| crystal | theory | remark | result |
|---|---|---|---|
| P$\bar{4}$m2 CdZnTe$_{2}$ (112) [zincblende (110)]/I$\bar{4}$2d AgAlTe$_{2}$ (110), lattice match 2 | r²SCAN+rVV10 | - | work of separation 0.79 J/m²; shortest distance across 2.61 Å; interface dipole -0.11 eV |
| Fm-3m SrO(100) on Pnma GeSe(001) | r²SCAN+rVV10 | - | work of separation 0.786 J/m²; shortest distance across 1.87 Å; interface dipole -2.32 eV |
| F$\bar{4}$3m CuBr (110)/Fd$\bar{3}$m Si (110) | r²SCAN+rVV10 | - | work of separation 1.35 J/m²; shortest distance across 2.20 Å; interface dipole -0.49 eV |
| P6$_{3}$mc CdS (11$\bar{2}$0)/P$\bar{1}$ Ca$_{2}$V$_{2}$O$_{7}$ (101) | r²SCAN+rVV10 | - | work of separation 0.526 J/m²; shortest distance across 2.28 Å; interface dipole 1.05 eV |
| Pm$\bar{3}$m TiIr$_{3}$ (110)/Ia$\bar{3}$ Y$_{2}$O$_{3}$ (110) | r²SCAN+rVV10 | this method failed a lab check: work of separation | work of separation 2.28 J/m² |
| Pbcn W$_{2}$C (101)/Fm$\bar{3}$m K$_{2}$SnCl$_{6}$ (111) | r²SCAN+rVV10 | this method failed a lab check: work of separation | work of separation 1.78 J/m² |
| Fd$\bar{3}$m YIr$_{2}$ (111)/P$\bar{3}$m1 Ge$_{2}$As$_{2}$Te$_{5}$ (0001) | r²SCAN+rVV10 | this method failed a lab check: work of separation | work of separation 1.96 J/m² |
| P4$_{2}$/mnm CoGa$_{3}$ (100)/Im$\bar{3}$m Fe (100) | r²SCAN+rVV10 | - | work of separation 3.79 J/m²; shortest distance across 2.43 Å |
| Ni (001) in contact with Zr-terminated CaZrO$_{3}$ (010) | r²SCAN+rVV10 | this method failed a lab check: a work of adhesion's change between two substrates | work of separation 1.87 J/m²; work of adhesion (at most twice the metal's surface energy) 1.87 J/m²; contact angle 111 degrees |
| P4/mmm MnAl (001)/Fm$\bar{3}$m NaCl (100) | r²SCAN+rVV10 | this method failed a lab check: work of separation | work of separation 0.330 J/m² |
| R-3m RbSmO2(0001) on P-6m2 InSe(0001) | r²SCAN+rVV10 | - | work of separation 0.29 J/m²; shortest distance across 3.61 Å |
| Pnma PtSi (100)/P6$_{3}$/mmc Mg (0001), lattice match 4 | r²SCAN+rVV10 | - | work of separation 2.25 J/m²; shortest distance across 2.51 Å; contact potential 1.26 eV |